DFT results

Task: estimate the r2SCAN+rVV10 result for the trigonal Ta2C(10-10)/rhombohedral Ga2O3(10-11) interface (remark: this method failed a lab check: work of separation).
Answer: ideal work of separation (W_sep) 3.59 J m-2

Task: estimate the r2SCAN+rVV10 result for Pm-3m SrHg(110) on Fm-3m Cu(111), fit 2.
Answer: ideal work of separation (W_sep) 2.02 J m-2, minimum distance across the interface d_min 2.59 Å and work function of SrHg minus that of Cu -1.95 eV

Task: estimate the r2SCAN+rVV10 result for P-31m Ta2N(0001) on P6/mmm HfB2(0001).
Answer: ideal work of separation (W_sep) 8.98 J m-2, minimum distance across the interface d_min 2.41 Å and work function of Ta2N minus that of HfB2 -1.36 eV

Task: estimate the r2SCAN+rVV10 result for the cubic TaIr3(100)/trigonal La2O3(0001) interface (remark: this method failed a lab check: work of separation).
Answer: ideal work of separation (W_sep) 2.12 J m-2

Task: estimate the r2SCAN+rVV10 result for the C(110) (diamond type)–Pb(001) interface (remark: this method failed its lab check).
Answer: separation work 1.70 J m-2, effective work of adhesion min(W_sep, 2γ_metal) 0.93 J m-2 and Young contact angle θ_Y 0 °
When Pb on C (graphite) is measured, the work of adhesion is 0.075 J/m² (liquid metal, contact angle).

Q: What does r2SCAN+rVV10 give for the cubic BaZrO3(100)/stannite-type Cu2CdSnTe4(001) interface?
A: The ideal work of separation (W_sep) is 0.82 J m-2, the minimum distance across the interface d_min is 1.91 Å and the interface dipole potential step ΔV is -0.42 eV.

Q: What does r2SCAN+rVV10 give for the pyrochlore Bi2Ru2O7(110)/cubic YMg(110) interface?
A: The ideal work of separation (W_sep) is 5.37 J m-2, the minimum distance across the interface d_min is 1.95 Å and the work function of Bi2Ru2O7 minus that of YMg is 1.34 eV.

Q: What does r2SCAN+rVV10 give for P42/nmc HfO2(001) on P63/mmc Na3As(0001)?
A: The ideal work of separation (W_sep) is 0.67 J m-2, the minimum distance across the interface d_min is 2.26 Å and the interface dipole potential step ΔV is 1.28 eV.